Simulation summary

According to r²SCAN, FeRuN4 (space group P21212) (periodic 2/2 multilayer) has a DOS within ~0.4 eV of EF of 0.573 states/eV per atom. At the r2SCAN+SOC level, Mg4AuZn3 (space group R-3m) shows a DOS within ~0.4 eV of EF of 0.282 states/eV per atom. At the PBEsol level, the neutral sulfur vacancy (V_S) (next to 3 Cr and 1 Cu) in Cu2Cr3AsS8 (space group R-3m) (calculated in a cell of 28 atoms) shows a DOS within ~0.4 eV of EF of 0.289 states/eV per atom, a spin polarization near EF of 52.10 %, a net magnetic moment of the simulation cell (spin only) of 16.01 μ_B and a largest atomic spin magnetic moment of 2.540 μ_B. At the rVV10 level, C20H16Br4FeS8Se8 (space group P-1) (+0.5% [010] uniaxial strain) shows a DOS within ~0.4 eV of EF of 0.125 states/eV per atom, a spin polarization near EF of -41.96 % and a largest atomic spin magnetic moment of 3.595 μ_B.